DFT results

AgGaP2Se6 (P-31c), oxygen substituting for selenium (OSe)
functional: r2SCAN+rVV10 with HSE06 band edges
number of unpaired electrons (q = +1): 1
number of unpaired electrons (q = 0): 0.00

ordered BaSe0.25S0.75 (Cmmm), vacancy on the sulfur sublattice (VS), 4e site (0.25, 0.25, 0)
functional: r2SCAN+rVV10 with HSE06 band edges
remark: further charges may be stable
number of unpaired electrons (q = +2): 0.00
number of unpaired electrons (q = +1): 1
number of unpaired electrons (q = 0): 0.00

double perovskite Ba2InNbO6, vacancy on the oxygen sublattice (VO)
functional: r2SCAN with HSE06 band edges
remark: further charges may be stable
number of unpaired electrons (q = +2): 0.00
number of unpaired electrons (q = 0): 0.00
number of unpaired electrons (q = -1): 1
number of unpaired electrons (q = -2): 2

zinc-blende SZn, zinc-on-sulfur antisite (ZnS)
functional: r2SCAN with HSE06 band edges
number of unpaired electrons (q = +2): 0.00
number of unpaired electrons (q = +1): 1
number of unpaired electrons (q = 0): 0.00
number of unpaired electrons (q = -1): 1

orthorhombic perovskite O3SrZr (Pnma), aluminum substituting for zirconium (AlZr)
functional: r2SCAN with HSE06 band edges
remark: further charges may be stable
number of unpaired electrons (q = +2): 1
number of unpaired electrons (q = 0): 1
number of unpaired electrons (q = -1): 0.00

NaBH4 (P42/nmc), Ca on Na's site
functional: r2SCAN with HSE06 band edges
number of unpaired electrons (q = +1): 0.00
number of unpaired electrons (q = 0): 1

monoclinic As2Se3 (P21/c), arsenic-on-selenium antisite (AsSe), 4e site (0.13, 0.62, 0.6)
functional: r2SCAN+rVV10 with HSE06 band edges
remark: further charges may be stable
number of unpaired electrons (q = +1): 0.00
number of unpaired electrons (q = 0): 1
number of unpaired electrons (q = -1): 0.00

AsB2P (P-4m2), vacancy on the phosphorus sublattice (VP)
functional: r2SCAN with HSE06 band edges
remark: further charges may be stable
number of unpaired electrons (q = 0): 1
number of unpaired electrons (q = -1): 0.00
number of unpaired electrons (q = -2): 1

MgCd4Te5 (R3m), interstitial Cd
functional: r2SCAN+rVV10 with HSE06 band edges
number of unpaired electrons (q = +2): 0.00
number of unpaired electrons (q = +1): 1
number of unpaired electrons (q = 0): 0.00

ordered ZnGe0.5Si0.5N2 (P21), cobalt substituting for zinc (CoZn), Wyckoff site 2a, x = 0.08, y = 0, z = 0.37
functional: r2SCAN with HSE06 band edges
number of unpaired electrons (q = +1): 4
number of unpaired electrons (q = 0): 3
number of unpaired electrons (q = -1): 2

F13Hf2Na5 (C2/m), niobium substituting for hafnium (NbHf)
functional: r2SCAN with HSE06 band edges
number of unpaired electrons (q = +1): 0.00
number of unpaired electrons (q = 0): 1
number of unpaired electrons (q = -1): 2

tetragonal BaO3Ti (P4mm), copper substituting for titanium (CuTi)
functional: r2SCAN with HSE06 band edges
remark: further charges may be stable; By its imaginary polar vibration the perfect crystal would distort at 0 K, and these numbers are for the undistorted form
number of unpaired electrons (q = -1): 2
number of unpaired electrons (q = -2): 1
number of unpaired electrons (q = -3): 0.00

orthorhombic Mo3O12Sc2, carbon substituting for oxygen (CO), 8d site (0.17, 0.36, 0.2)
functional: r2SCAN with HSE06 band edges
remark: further charges may be stable
number of unpaired electrons (q = -2): 0.00

Sr2CaO3 (P-3m1), N on O's site, site 2d at 1/3 2/3 0.85
functional: r2SCAN with HSE06 band edges
number of unpaired electrons (q = +2): 1
number of unpaired electrons (q = +1): 2
number of unpaired electrons (q = 0): 1
number of unpaired electrons (q = -1): 0.00

fergusonite LaNbO4 (C2/c), W on Nb's site
functional: r2SCAN with HSE06 band edges
number of unpaired electrons (q = +1): 0.00
number of unpaired electrons (q = 0): 1

InO3Sc (R-3), zirconium substituting for scandium (ZrSc)
functional: r2SCAN with HSE06 band edges
remark: further charges may be stable
number of unpaired electrons (q = +1): 0.00
number of unpaired electrons (q = 0): 1

BaCu2S4Sn (P3121), vacancy on the tin sublattice (VSn)
functional: r2SCAN with HSE06 band edges
number of unpaired electrons (q = +2): 0.00
number of unpaired electrons (q = +1): 1
number of unpaired electrons (q = -1): 1
number of unpaired electrons (q = -2): 0.00

Al6O11Sr2 (Pnnm), vacancy on the strontium sublattice (VSr), at (x, y, z) = (0.04, 0.15, 0), Wyckoff 4g
functional: r2SCAN with HSE06 band edges
remark: further charges may be stable
number of unpaired electrons (q = -1): 1
number of unpaired electrons (q = -2): 0.00

MgS (R3m), Fe on Mg's site, site 3a at 0 0 0
functional: r2SCAN with HSE06 band edges
number of unpaired electrons (q = +1): 5
number of unpaired electrons (q = 0): 4
number of unpaired electrons (q = -1): 3

4H-SnS2 (P63mc), O on S's site, site 2b at 1/3 2/3 0.38
functional: r2SCAN+rVV10 with HSE06 band edges
number of unpaired electrons (q = +1): 1
number of unpaired electrons (q = 0): 0.00

Si2(CN2)N2 (Aea2), interstitial Fe
functional: r2SCAN with HSE06 band edges
number of unpaired electrons (q = +2): 4
number of unpaired electrons (q = +1): 3
number of unpaired electrons (q = 0): 2
number of unpaired electrons (q = -1): 3
number of unpaired electrons (q = -2): 2
number of unpaired electrons (q = -3): 1

GeS3Si (P21/c), silicon-on-germanium antisite (SiGe)
functional: r2SCAN+rVV10 with HSE06 band edges
remark: further charges may be stable
number of unpaired electrons (q = +2): 0.00
number of unpaired electrons (q = +1): 1
number of unpaired electrons (q = 0): 0.00
number of unpaired electrons (q = -2): 0.00

cubic CdTe, tungsten substituting for cadmium (WCd)
functional: r2SCAN+rVV10 with HSE06 band edges
number of unpaired electrons (q = +2): 2
number of unpaired electrons (q = +1): 3

rock-salt PbTe (Fm-3m), lead-on-tellurium antisite (PbTe)
functional: r2SCAN+rVV10 with HSE06 band edges
number of unpaired electrons (q = +4): 0.00
number of unpaired electrons (q = 0): 0.00
number of unpaired electrons (q = -1): 1
number of unpaired electrons (q = -2): 0.00

YWN3 (P21/m), Mn on W's site
functional: r2SCAN with HSE06 band edges
remark: further charges may be stable
number of unpaired electrons (q = 0): 1
number of unpaired electrons (q = -1): 2
number of unpaired electrons (q = -2): 3

CdMg5S6 (C2/m), indium substituting for cadmium (InCd)
functional: r2SCAN with HSE06 band edges
number of unpaired electrons (q = +1): 0.00
number of unpaired electrons (q = 0): 1
number of unpaired electrons (q = -1): 0.00

defect spinel O8Ti3Zn2, titanium self-interstitial (Ti_{i})
functional: r2SCAN with HSE06 band edges
remark: further charges may be stable
number of unpaired electrons (q = +4): 0.00
number of unpaired electrons (q = +3): 1
number of unpaired electrons (q = +2): 2
number of unpaired electrons (q = +1): 3

MgN2Sn (I-42d), tin self-interstitial (Sn_{i})
functional: r2SCAN with HSE06 band edges
remark: further charges may be stable
number of unpaired electrons (q = +4): 0.00
number of unpaired electrons (q = +3): 1
number of unpaired electrons (q = +2): 0.00

dolomite-type B2MgO6Sn, vacancy on the boron sublattice (VB)
functional: r2SCAN with HSE06 band edges
number of unpaired electrons (q = +2): 1
number of unpaired electrons (q = +1): 0.00
number of unpaired electrons (q = 0): 1
number of unpaired electrons (q = -1): 2
number of unpaired electrons (q = -2): 1
number of unpaired electrons (q = -3): 0.00

topaz-type Al2F2GeO4, silicon substituting for aluminum (SiAl)
functional: r2SCAN with HSE06 band edges
number of unpaired electrons (q = +1): 0.00
number of unpaired electrons (q = 0): 1
number of unpaired electrons (q = -1): 0.00

GeO14Ti3Y4 (R-3m), vacancy on the titanium sublattice (VTi)
functional: r2SCAN with HSE06 band edges
number of unpaired electrons (q = +4): 0.00
number of unpaired electrons (q = +3): 1
number of unpaired electrons (q = +2): 0.00
number of unpaired electrons (q = +1): 1
number of unpaired electrons (q = 0): 0.00
number of unpaired electrons (q = -4): 0.00

baddeleyite-type NNbO, sulfur substituting for nitrogen (SN)
functional: r2SCAN with HSE06 band edges
remark: further charges may be stable
number of unpaired electrons (q = +1): 0.00
number of unpaired electrons (q = 0): 1